Computed values

We ran a learned potential, harmonic, on a structure that the potential relaxed and DFT didn't on Al4AsP3 (P-43m) and found that its upper-to-lower edge frequency ratio of the lowest phonon band gap (machine-learning potential, 1 if no gap) is 1.03, its ZPE (MLIP) is 54.9 meV per atom and its harmonic lattice entropy at 298 K from ML force field phonons is 173.6 J/(mol K). When Sr2Pd3Zn (P63/mmc) is calculated with DFT (r2SCAN), the formation energy relative to the convex hull is 31 meV per atom, the cohesive energy per atom is 3.51 eV/atom, the D(EF) is 0.39 per eV per atom, the band value of the electronic specific heat coefficient is 5.46 mJ/(mol K²) and the ρ_calc is 7.58 g/cc. We ran DFT (r2SCAN) on MnNi6Ga (P4/mmm) and found that its formation energy relative to the convex hull is 4 meV per atom, its cohesive energy per atom is 4.48 eV/atom, its D(EF) is 0.50 per eV per atom, its band value of the electronic specific heat coefficient is 9.36 mJ/(mol K²) and its ρ_calc is 8.90 g/cc. We ran DFT (r2SCAN) on lead orthoarsenate (Pb3(AsO4)2) (P21/c) and found that its molar heat capacity at constant volume at 50 K is 90 J/(mol K), its molar heat capacity at constant volume at 100 K is 152 J/(mol K), its molar heat capacity at constant volume at 200 K is 220 J/(mol K), its molar heat capacity at constant volume at 298 K is 256 J/(mol K), its molar heat capacity at constant volume at 600 K is 300 J/(mol K) and its molar heat capacity at constant volume at 1000 K is 315 J/(mol K). Experiment gives Pb3(AsO4)2 (phase not stated) a heat capacity of 65.5 cal/(mol K) (286 to 370 K). When YPt2Ag (P4/mmm) is calculated with DFT (r2SCAN), the formation energy relative to the convex hull is 62 meV per atom, the cohesive energy per atom is 5.44 eV/atom, the D(EF) is 0.15 per eV per atom, the band value of the electronic specific heat coefficient is 1.44 mJ/(mol K²), the ρ_calc is 13.64 g/cc and the energy of formation including the spin-orbit interaction is -0.813 eV/atom. When Hf6MoPt (I4/mmm) is calculated with DFT (r2SCAN), the formation energy relative to the convex hull is 83 meV per atom, the cohesive energy per atom is 6.46 eV/atom, the D(EF) is 1.04 per eV per atom, the band value of the electronic specific heat coefficient is 19.52 mJ/(mol K²), the ρ_calc is 14.1 g/cc and the energy of formation including the spin-orbit interaction is -0.275 eV/atom. When melt-quenched amorphous (ZrO2)0.571(HfO2)0.286(Y2O3)0.143 is calculated with r2SCAN+rVV10 (remark: a learned potential made the glass), the vibrational entropy at 300 K is 2.38 k_B per atom and the energy of zero-point motion is 66.0 meV per atom. We ran DFT (r2SCAN) on Pt2ZrGa (Fm-3m) and found that its formation energy relative to the convex hull is 194 meV per atom, its cohesive energy per atom is 5.87 eV/atom, its D(EF) is 0.52 per eV per atom, its band value of the electronic specific heat coefficient is 4.92 mJ/(mol K²), its ρ_calc is 13.59 g/cc and its energy of formation including the spin-orbit interaction is -0.863 eV/atom. When Pd3GaO6 (Cmmm) is calculated with DFT (r2SCAN), the formation energy relative to the convex hull is 77 meV per atom, the cohesive energy per atom is 4.05 eV/atom, the D(EF) is 0.32 per eV per atom, the band value of the electronic specific heat coefficient is 7.6 mJ/(mol K²) and the ρ_calc is 7.28 g/cc. We ran r2SCAN+rVV10 on melt-quenched amorphous (SiO2)0.528(BaO)0.321(GeO2)0.114(B2O3)0.036 (remark: a learned potential made the glass) and found that its vibrational entropy at 300 K is 2.35 k_B per atom and its energy of zero-point motion is 87.0 meV per atom. When Ni3Pt4Zn2 (C2/m) is calculated with DFT (r2SCAN), the formation energy relative to the convex hull is 46 meV per atom, the cohesive energy per atom is 4.70 eV/atom, the D(EF) is 0.55 per eV per atom, the band value of the electronic specific heat coefficient is 11.61 mJ/(mol K²), the ρ_calc is 15.02 g/cc and the energy of formation including the spin-orbit interaction is -0.283 eV/atom. We ran DFT (r2SCAN) on wolframite-type scandium orthotantalate (ScTaO4) and found that its lattice vibrational entropy at 50 K is 5.4 J/(mol K), its lattice vibrational entropy at 100 K is 22.8 J/(mol K), its lattice vibrational entropy at 200 K is 66.6 J/(mol K), its lattice vibrational entropy at 298 K is 106.2 J/(mol K), its lattice vibrational entropy at 600 K is 195.0 J/(mol K) and its lattice vibrational entropy at 1000 K is 267.6 J/(mol K). When FrYbCdTe3 (Cmcm) is calculated with r2SCAN+rVV10, the formation energy relative to the convex hull is 16 meV per atom, the D(EF) is 0.67 per eV per atom, the band value of the electronic specific heat coefficient is 9.42 mJ/(mol K²), the ρ_calc is 6.59 g/cc and the energy of formation including the spin-orbit interaction is -1.181 eV/atom. When CoPt2NiAl4 (Pmmm) is calculated with PBEsol+DMFT, the electronic specific heat coefficient is 15.816 mJ/(mol K²). When CaPtBN (P4/nmm) is calculated with DFT (PBEsol), the lowest q = 0 optical phonon frequency ν_opt (minus sign if imaginary) is 108.8 1/cm, the mean linear thermal expansivity at 300 K is 9.449 10⁻⁶/K, the Grüneisen constant γ at 300 K is 1.718, the isobaric heat capacity Cp at T = 300 K is 81.92 J/(mol K) and the S at 298.15 K is 94.80 J/(mol K). When LiBaCu2P2 (P-3m1) is calculated with DFT (r2SCAN), the formation energy relative to the convex hull is 21 meV per atom, the cohesive energy per atom is 3.73 eV/atom, the D(EF) is 0.41 per eV per atom, the band value of the electronic specific heat coefficient is 5.76 mJ/(mol K²) and the ρ_calc is 5.23 g/cc. When Sc8MgIr2 (C2/m) is calculated with DFT (r2SCAN), the formation energy relative to the convex hull is 76 meV per atom, the cohesive energy per atom is 4.82 eV/atom, the D(EF) is 0.85 per eV per atom, the band value of the electronic specific heat coefficient is 22.0 mJ/(mol K²), the ρ_calc is 5.24 g/cc and the energy of formation including the spin-orbit interaction is -0.442 eV/atom. When Mn2PtAl3 (P4/mmm) is calculated with PBEsol+DMFT, the electronic specific heat coefficient is 44.796 mJ/(mol K²). We ran r2SCAN+rVV10 on Na3TiV2Te6 (C2/m) and found that its formation energy relative to the convex hull is 0.0 meV per atom, its cohesive energy per atom is 3.62 eV/atom, its D(EF) is 0.18 per eV per atom, its band value of the electronic specific heat coefficient is 5.0 mJ/(mol K²), its ρ_calc is 5.20 g/cc and its energy of formation including the spin-orbit interaction is -0.846 eV/atom. We ran PBEsol+DMFT on titanium(III) phosphide (TiP) (I41md) and found that its electronic specific heat coefficient is 6.620 mJ/(mol K²). We ran PBEsol+DMFT on NbIr (P4/mmm) and found that its electronic specific heat coefficient is 3.972 mJ/(mol K²). When a-W40Ni25Si10P25 (at.%) is calculated with DFT (r2SCAN) (remark: a learned potential made the glass), the total DOS at the Fermi level is 0.48 per eV per atom and the Sommerfeld constant from the bare density of states is 1.3 ×10⁻⁴ k_B/K per atom. When ScPtCo4 (F-43m) is calculated with PBEsol+DMFT, the electronic specific heat coefficient is 88.26 mJ/(mol K²). We ran DFT (r2SCAN) on HfZr2Sb2 (P4/mbm) and found that its formation energy relative to the convex hull is 69 meV per atom, its cohesive energy per atom is 5.24 eV/atom, its D(EF) is 0.44 per eV per atom, its band value of the electronic specific heat coefficient is 5.20 mJ/(mol K²), its ρ_calc is 8.93 g/cc and its energy of formation including the spin-orbit interaction is -0.679 eV/atom.